NbW3CrN5 [P3m1] by PBE (remark: another spin order may be lower) -> total magnetic moment 0.73 μB/formula unit
CoNi [Fd-3m, #227] by LDA -> net moment 2.24 μB per formula unit
Na₂GeCl₆ [Fm-3m, #225] by r2SCAN+rVV10 -> total magnetic moment per formula unit 0.00 μB
Cs₂NH₂ [C2, #5] by r2SCAN+rVV10 -> magnetic moment per formula unit 0.00 μB
Cd₈Al₈Sb₇PTe₈ [P1, #1] by HSEsol -> net magnetic moment per formula unit 0.00 μB
FePt4 [C2/m] by PBEsol (remark: another spin order may be lower) -> net moment 3.56 μB per formula unit
Y6N7 [P4/mmm] by r²SCAN (remark: the magnetic order is undecided) -> total magnetic moment 0.93 μB per formula unit
Mg₄Te₃S [P-43m, #215] by r2SCAN+rVV10 -> magnetic moment per formula unit 0.00 μB
HfTiZr₄Ga₄ [P4/m, #83] by PBEsol (remark: another spin order may be lower) -> magnetic moment per formula unit 1.10 μB
CaPdGe [Pnma, #62] by r²SCAN -> net magnetic moment 0.00 μB/formula unit
ThCr2Si2-type LaCo₂P₂ by MN15-L (remark: other calculations of this phase find no net moment) -> magnetic moment 2.51 μB per formula unit
Ca₂TiMoO₆ [I4/m, #87] by PBE (remark: doubtful) -> net moment 0.33 μB per formula unit
MgZnO2 [R-3m] by HSEsol -> net moment 0.00 μB per formula unit
Mg₃BN₃ (magnesium boronitride) [P6₃/mmc, #194] by HSE06 -> magnetic moment 0.00 μB/formula unit
CdBiAs [I2₁2₁2₁, #24] by r2SCAN+rVV10 -> magnetic moment 0.00 μB per formula unit
cubic perovskite cesium calcium tribromide by r²SCAN -> net magnetic moment 0.00 μB per formula unit
Mn₂CrSi [I4/mmm, #139] by r²SCAN (remark: doubtful: it relaxed to a cell whose proportions differ from the given one's by over 8%; another spin order may be lower) -> total magnetic moment 1.97 μB/formula unit
Co3Pd [Pm-3m] by AM05 -> total spin moment 5.57 μB/formula unit
NaDySe2 [R-3m] by HSE06 (remark: other calculations of this phase find no net moment) -> magnetic moment per formula unit 5.0 μB
Nd2AuZnSi2 [P-6m2] by r²SCAN (remark: another spin order may be lower) -> total magnetic moment 7.35 μB per formula unit
CaLa(O₂)₂F [Cmcm, #63] by r²SCAN -> net magnetic moment per formula unit 0.00 μB
Ba₄Pd [P2/m, #10] by r2SCAN+rVV10 -> magnetic moment per formula unit 0.3 μB
HgCd(OH)₂F₂ [P2₁, #4] by HSE06+D3 -> total magnetic moment 0.00 μB per formula unit
BaHg₂(AsO₄)₂ [R-3, #148] by r²SCAN -> magnetic moment 0.00 μB per formula unit